Computed values

With DFT (r2SCAN), we obtain for the (10-12) surface of K4Zr5O12 in P-3m1 a surface energy σ of 1.01 J/m2. With r2SCAN+rVV10, we obtain for the (20-3) surface of Si3As4O12 in C2 a surface energy σ of 1.21 J/m2. Calculations on the (010) surface of CoCrF5 in Immm (ending in F over CoCrF3) with r2SCAN+U yield a surface energy σ of 0.83 J/m2. Calculations on Fe$_6$Ga$_2$B(10$\bar{1}$0) in P$\bar{6}$2m, hexagonal with DFT (r2SCAN) yield a surface energy σ of 1.82 J/m2. Calculations on La$_2$Mn$_2$O$_3$Se$_2$(103) in I4/mmm, tetragonal (top layer a half-occupied layer of MnO, then Se) with DFT (r2SCAN) yield a surface energy σ of 0.78 J/m2. Calculations on the (010) surface of BiTaO4 in Pnna with DFT (r2SCAN) yield a surface energy σ of 0.73 J/m2. Calculations on the (110) surface of YIn2(PO4)3 in Imma with DFT (r2SCAN) yield a surface energy σ of 0.81 J/m2. With DFT (r2SCAN), we obtain for Ti$_5$Ge$_4$(001) in Pnma, orthorhombic (top layer 2 Ti, then 2 Ti and Ge) a surface energy σ of 2.04 J/m2. With DFT (r2SCAN), we obtain for Ca$_3$Pm$_3$TlCSbN(110) in P4mm, tetragonal a surface energy σ of 0.98 J/m2. Calculations on the (0001) surface of BiSb3Te3 in R-3m (ending in Te over Bi) with r2SCAN+rVV10 yield a surface energy σ of 0.16 J/m2. With DFT (r2SCAN), we obtain for the (10-12) surface of Mg2Ir3Si in P63/mmc a surface energy σ of 1.66 J/m2. With DFT (r2SCAN), we obtain for YPt$_2$B(0001) in P6$_2$22, hexagonal a surface energy σ of 1.83 J/m2. Calculations on the (010) surface of Zr3RhO in Cmcm with r2SCAN+rVV10 yield a surface energy σ of 1.82 J/m2. Calculations on Ba$_3$IrO$_5$(121) in Immm, orthorhombic with DFT (r2SCAN) yield a surface energy σ of 0.84 J/m2. Calculations on Cu$_2$ZnSiTe$_2$S$_2$(11$\bar{1}$) in C2, monoclinic with r2SCAN+rVV10 yield a surface energy σ of 0.47 J/m2. With r2SCAN+rVV10, we obtain for ZnIn$_2$SnAs$_4$(103) in I$\bar{4}$2m, tetragonal a surface energy σ of 0.82 J/m2. Calculations on NiScON(110) in P4/mmm, tetragonal (top layer NiScON, then NiScON) with DFT (r2SCAN) yield a surface energy σ of 1.16 J/m2. With r2SCAN+rVV10, we obtain for AcCu$_3$(10$\bar{1}$7) in R$\bar{3}$m, rhombohedral a surface energy σ of 1.26 J/m2. Calculations on the (110) surface of NbH in Cccm (ending in half a plane of NbH2 over Nb) with DFT (r2SCAN) yield a surface energy σ of 2.25 J/m2. With DFT (r2SCAN), we obtain for ordered Mg$_{0.5}$Zn$_{0.5}$S(001) in P$\bar{4}$m2, tetragonal a surface energy σ of 0.73 J/m2. With DFT (r2SCAN), we obtain for Pr$_{10}$Ge$_6$O$_{27}$(001) in P1, triclinic a surface energy σ of 1.03 J/m2. Calculations on Be$_2$Mn$_2$Al$_3$Rh$_5$Se$_{16}$(010) in P2, monoclinic with DFT (r2SCAN) (remark: may be polar) yield a surface energy σ of 0.70 J/m2. With DFT (r2SCAN), we obtain for Ti$_6$ON(11$\bar{2}$3) in P$\bar{3}$1c, trigonal a surface energy σ of 2.33 J/m2. With r2SCAN+U, we obtain for the (010) surface of NdNiB5O10 in P21/c (ending in half a plane of O over 2 B (out of NiB2O2), O, BO (out of BO2), O (out of BO2), NiO2 (out of NiB2O2), O, half a plane of O, NdB2, O, O, O, O, NdB2, 2 O, O, NiB2O2, O, BO2 and BO2) a surface energy σ of 1.16 J/m2.